NaLi₁₀Ca₄NbSi₄S₂₀ (C2, monoclinic) was studied in r²SCAN+rVV10, where its volume equals 20 Å³/atom. SrAuPdSi₂ (I4̄m2, tetragonal) was studied in DFT (PBEsol), where its volume equals 19 Å³/atom. HfAgF₆ (R3̄, rhombohedral) was studied in DFT (PBEsol) (remark: doubtful: it relaxed to a cell whose proportions differ from the given one's by over 8%), where its volume equals 17 Å³/atom. Within GFN1-xTB (tight binding), In3Al2P3As2 (R3m) (at 4 GPa) is found to have a volume of 23 Å³/atom. CuIr₃ (Cmmm, orthorhombic) was studied in DFT (r2SCAN), where its volume equals 14 Å³/atom. Within DFT (r2SCAN), Ta₈In (I4/mmm, tetragonal) is found to have a volume of 18 Å³/atom. Within r²SCAN+rVV10, Ag₅Br₄F (R3m, rhombohedral) is found to have a volume of 26 Å³/atom. Within r²SCAN+rVV10, RaB₂O₄ (R3̄, rhombohedral) is found to have a volume of 15 Å³/atom. Within r²SCAN+rVV10, SrCaZrPbO6 (R3) (-0.8% uniaxial strain along [1-100]) is found to have a volume of 14 Å³/atom. TaPd₈ (I4/mmm, tetragonal) was studied in vdW-DF-C09, where its volume equals 15 Å³/atom. Within DFT (r2SCAN), Sr2Ni3PdAs4 (P-4m2) is found to have a volume of 18 Å³/atom. Zr₄InGeN₂ (P6̄m2, hexagonal) was studied in DFT (PBEsol), where its volume equals 16 Å³/atom. ordered BaInAs₀.₅P₀.₅ (Pmn2₁, orthorhombic) was studied in SevenNet-0 (machine-learned potential), where its volume equals 32 Å³/atom. Within DFT (PBEsol), NaBaAs (F4̄3m, cubic) is found to have a volume of 34 Å³/atom. Li₆U₂ZrN₆ (P3̄1m, trigonal) was studied in DFT (r2SCAN), where its volume equals 11 Å³/atom. Mo₁₀Ru₁₅Ir₁₄Zn₂₁ (C2/m, monoclinic) (without spin polarization) was studied in DFT (r2SCAN), where its volume equals 14 Å³/atom. HfPtS3Te (P3m1) was studied in r²SCAN+rVV10, where its volume equals 23 Å³/atom. GaBP₂ (R3m, rhombohedral) was studied in rev-vdW-DF2, where its volume equals 16 Å³/atom. Ga₃In₄As₄Sb₃ (R3m, rhombohedral) ((0001) plane strained biaxially by +2%) was studied in SOGGA11, where its volume equals 30 Å³/atom. Within DFT (r2SCAN), Sr₇MgSi₄ (P4̄3m, cubic) is found to have a volume of 35 Å³/atom. La2YCu3O6 (C2/m) (-1.5% biaxial strain in the (001) plane) was studied in SevenNet-l3i5 (machine-learned potential), where its volume equals 17 Å³/atom. CdHg3ZnTe5 (R3m) was studied in DFT (PBEsol), where its volume equals 33 Å³/atom. ordered W₁.₅Mo₁.₅Pt (P4̄m2, tetragonal) ((001) plane strained biaxially by -1.2%) was studied in PET-OMat-S (machine-learned potential), where its volume equals 16 Å³/atom. Sr₈In₂Ge (C2/m, monoclinic) was studied in DFT (r2SCAN), where its volume equals 40 Å³/atom.